DFT results

r2SCAN predicts that MnOs (P-6m2) has a lead of the lowest order, collinear or not, over parallel spins of 282 meV per magnetic atom.